Calculations on C13H10I2N2O (C2/c, no. 15) with r²SCAN+SOC yield a SOC-induced valence-band spin splitting of 0.00 meV, a valence-band linear Rashba/Dresselhaus spin-splitting coefficient of 0.00 eV Å, a conduction-band spin splitting Δc of 0.00 meV and a spin-splitting parameter α of the conduction band of 0.00 eV Å.

Calculations on SrAs(10-10) with a TaN(10-10) (P-6m2) overlayer with r²SCAN+rVV10 (remark: this method failed a lab check: work of separation) yield a work per unit area to separate the interface into two free surfaces of 1.24 J/m^2.